* Y2CuAl8 (P4/mmm): r2SCAN DOS at the Fermi level 0.33 per eV per atom
* c-silicon, complex formed by a substitutional Zn dopant and a Fe interstitial: HSE06 (remark: shallow levels aren't counted) most positive stable charge state 0 e, most negative stable charge state -1 e
* amorphous Te65S20Sb15: r²SCAN with HSE06's shift (remark: a learned potential made the glass) refractive index (1550 nm) 4.384
* LiScZrS4 (Imma): r2SCAN cell volume per atom 21.4 A^3/atom
* Cu2InAlSe2S2 (P1), electron carriers: HSE06 + SOC peak thermoelectric power factor per relaxation time at 300 K 1.7 ×10¹⁰ W/(m K² s), peak thermoelectric power factor per relaxation time at 600 K 4.5 ×10¹⁰ W/(m K² s), peak thermoelectric power factor per relaxation time at 900 K 8.1 ×10¹⁰ W/(m K² s)
* Hf2MgC (Cmcm): r2SCAN crystallographic density Dx 9.320 g cm⁻³, average nearest-neighbor distance 2.379 Å, a 3.265 Å, cell parameter along the b axis 18.62 Å, c lattice constant 4.612 Å, average of the 2 shortest interatomic distances from the Mg site 2.796 Å
* ZnIn3 (R-3m): r2SCAN bandwidth of hyperbolic dispersion 0.00 eV, average interband ε₂ between 800 and 2500 nm 24
* HfZr2RhAu2Al3 (Amm2): r2SCAN incompressibility 153 GPa